Computed values

orthorhombic Co₅SrP₃ in Cmcm, #63
functional: r2SCAN meta-GGA
E_hull: 25 meV atom⁻¹
cohesive energy: 4.55 eV atom⁻¹
DOS at the Fermi level: 0.35 per eV per atom
γ_bare: 7.47 mJ/(mol K²)
ρ: 6.70 g/cm³

Ag-substituted Au₂Pb (8 of 16 Au sites)
functional: r2SCAN meta-GGA
volume change on formation from the elements: -2.10 %
ΔHf: -0.0360 eV/atom
energy above the convex hull of competing phases: 0.0119 eV/atom